r²SCAN-L gives rhombohedral Ti2GeN [R-3m] a volume of the unit cell (hexagonal axes) of 156.6 Å³ and a number of formula units Z of 3.

r²SCAN gives rhombohedral ZrGaZnN3 [R3m] a volume of the unit cell (hexagonal axes, Z = 3) of 216.0 Å³ and a volume per atom of 12.00 Å³.

PBEsol predicts that Ba2BiVN4 [P4mm] has a volume of the unit cell (Z = 1) of 140.9 Å³.

optB86b-vdW predicts that AuInO2F2 [P2/m] has a volume of the unit cell of 88.50 Å³, a number of formula units Z of 1 and a volume per atom of 14.75 Å³.

PET-OMAD-S (machine-learned potential) gives Ca6As2Cl3Br3 [P-4m2] a volume of the unit cell of 384.9 Å³ and a number of atoms in the cell of 14.

bond-order (force field) predicts that wurtzite GaAs [P63mc] has a volume of the unit cell of 90.86 Å³ and a number of atoms in the cell of 4.

r²SCAN+rVV10 predicts that tetragonal ZnHgTe2 [P-4m2] has a volume of the unit cell of 125.0 Å³ and a number of formula units Z of 1.

HSE06 gives monoclinic W2ZrO8 [C2/c] a volume of the unit cell (Z = 4) of 574.2 Å³.